DFT results

[r²SCAN] Sc3CoPd (Fmmm): mean Sc Bader volume = 12.5 Å^3, mean Co Bader volume = 25.4 Å^3, mean Pd Bader volume = 29.3 Å^3
[LDA] Hg6SSe2Te3 (Pmm2): calculated band gap Eg = 0.0 eV
[r²SCAN] Ti5Ta2FeCo2 (P4/mbm): Ti–Co nearest-neighbor distance = 2.38 Å, Ti–Fe nearest-neighbor distance = 2.55 Å, Ta–Co nearest-neighbor distance = 2.71 Å
[HSE06] Cu2CdGeTe2S2 (Fmm2): calculated minimum direct band gap = 0.77 eV, calculated electronic band gap Eg with SOC included = 0.69 eV, calculated lowest direct bandgap including spin-orbit interaction = 0.69 eV
[r²SCAN] B2 PdAl (Pm-3m), (110) surface: workfunction = 4.8 eV
[r2SCAN+rVV10 with HSE06 band edges] LaGaO3(100) deposited on Cu2ZnGeS4(110), lattice match 2: valence band offset (LaGaO3 relative to Cu2ZnGeS4) = -1.65 eV, conduction band offset (LaGaO3 relative to Cu2ZnGeS4) = 2.20 eV
[r2SCAN+rVV10] Rb2LiCl3 (Cmcm): average Rb Bader charge = 0.85 e, average Li Bader charge = 0.90 e, average Cl Bader charge = -0.87 e
[SevenNet-0 (machine-learned potential)] ZrNb3C2N2 (P3m1): wavenumber of the lowest-lying optical phonon at the Brillouin zone centre (negative if imaginary) = 77.99 cm⁻¹
[PBEsol+SOC] Y2FeO4 (I4/mmm): magnetization M = 0.4 Bohr magnetons per atom
[r2SCAN+rVV10] Ca6ThTe8 (Fm-3m): zz component of the Ca electric-field-gradient tensor in its principal axis system = 0.039 ×10²¹ V/m², asymmetry parameter η of the Ca EFG tensor = 0.28, abs(CQ) for Ca = 0.039 MHz, frequency of the uppermost Ca NQR line = 0.008 MHz, zz component of the Th electric-field-gradient tensor in its principal axis system = 0.00 ×10²¹ V/m²
[HISS] Hf4PtPd (P4/mmm): wavenumber of the lowest-lying optical phonon at the Brillouin zone centre (negative if imaginary) = 54.15 cm⁻¹
[r²SCAN] Al2Ge2O7 (P21/c): valence-band hole effective mass at an angle of 34° to c = 1.0 m₀, hole eff. mass (b direction) = 6.1 m₀, effective hole mass along a direction tilted 34° from the normal to the b–c plane = 12 m₀
[r2SCAN with HSE06 band edges] Mg2SnSiP4 (I-4), point defect Al_Si, under the most favorable growth conditions for the defect (remark: further charges may be stable): defect formation energy ΔHD,q (q = 0, EF = EV) = 1.35 eV, defect formation energy ΔHD,q (q = -1, EF = EV) = 1.73 eV
[r²SCAN] TiTaFe4 (F-43m): dNN(Fe–Fe) = 2.41 Å, Ta–Fe nearest-neighbor distance = 2.83 Å, Ti–Fe nearest-neighbor distance = 2.83 Å
[r²SCAN] LaNi2Ga2 (P4/nmm): real part of the dielectric function at 633 nm = -7.6, imaginary permittivity ε″ at 633 nm = 17
[HSE06] AgRhCl4 (C2/m): calculated minimum direct band gap = 2.30 eV, calculated electronic band gap Eg with SOC included = 1.91 eV
[HSE12s] Mn5Pt4Au (P4/mmm) (remark: not the ground state): electronic density of states near the Fermi level (within about 0.2 eV) = 0.231 states/eV per atom, largest local spin magnetic moment μ_spin = 4.549 μB
[r2SCAN with HSE06 band edges] black ZnP2, point defect Va_Zn, site multiplicity 4, Wyckoff letter e, coordinates 0.08 0.25 0.39 (remark: further charges may be stable): number of unpaired spins in charge state 0 = 0.00, number of unpaired spins in charge state -1 = 1, number of unpaired spins in charge state -2 = 0.00
[r2SCAN+U] Nd2NiO4 (P42/ncm): shear modulus μ = 52.3 GPa, E-modulus = 140 GPa, Poisson's ratio = 0.34, D_calc = 7.41 g/cc, modulus of hydrostatic compression = 145 GPa, Ranganathan–Ostoja-Starzewski anisotropy index = 4.2
[PET-OMAD-S (machine-learned potential)] WPt2Cu (P4/mmm): wavenumber of the lowest-lying optical phonon at the Brillouin zone centre (negative if imaginary) = 98.22 cm⁻¹
[r²SCAN] Mg3Rh2Pt (P-3m1): hyperbolic window width = 0.00 eV, mean imaginary part of the interband dielectric function from 800 to 2500 nm = 19
[r2SCAN+rVV10 shifted to the HSE06 gap] Cs2B12Br12 (R-3): direct absorption onset at α = 1 μm⁻¹ = 4.43 eV, calculated absorption onset relative to the band gap = 0.55 eV, direct absorption onset at α = 10 μm⁻¹ = 6.36 eV, direct absorption coefficient at 589 nm = 0.00 per μm, photovoltaic efficiency limit of a 0.5 μm film from direct optical transitions = 0.0 %
[PBEsol+DMFT] NbZn2Al (P4/mmm): largest paramagnetic-state d-shell local moment at long times = 0.081 μB, maximum instantaneous local moment of a d shell = 1.720 μB, quasiparticle mass enhancement = 1.081
[r2SCAN+rVV10] C10H10Br4I2N2O2U (P-1): abs(CQ) for I = 1987 MHz, frequency of the uppermost I NQR line = 591 MHz
[r²SCAN] Ta2MnRu (P4/mmm): 5d-projected electron count per Ta site in the occupied bands = 3.9, barycentre of the filled part of the Ta 5d band referenced to the Fermi energy = -3.59 eV, 3d-projected electron count per Mn site in the occupied bands = 6.0, barycentre of the filled part of the Mn 3d band referenced to the Fermi energy = -2.35 eV, 4d-projected electron count per Ru site in the occupied bands = 7.3, barycentre of the filled part of the Ru 4d band referenced to the Fermi energy = -4.07 eV
[r2SCAN with spin–orbit coupling] Y12Co6Pd (Im-3): yttrium orbital moment m_orb for S ∥ a = -0.004 μB, cobalt orbital moment m_orb for S ∥ a = 0.038 μB, palladium orbital moment m_orb for S ∥ a = -0.005 μB
[r²SCAN] SrAu4Al8Si (I4/mmm): formation energy from the elements = -0.5 eV atom⁻¹
[HSE06] NiBrF2 (R-3m): calculated band gap Eg = 0.0 eV
[PBEsol+DMFT] Fe5Pt4Ni (Pmmm), (001) plane strained biaxially by +3.6%: largest paramagnetic-state d-shell local moment at long times = 2.663 μB, maximum instantaneous local moment of a d shell = 2.865 μB
[r2SCAN with HSE06 band edges] YRh on InGaAs2(001) (remark: this method failed its lab check): n-type SBH = -0.33 eV, p-type SBH = 0.85 eV
[vdW-DF-cx] skippenite (Bi2TeSe2): magnetization M = 0.0 Bohr magnetons per atom
[rev-vdW-DF2] CdI2-type PdTe2: formation energy from the elements = -0.3 eV atom⁻¹ [experimental value: formation enthalpy = -75.75 kJ/mol (298.15 K, solution calorimetry)]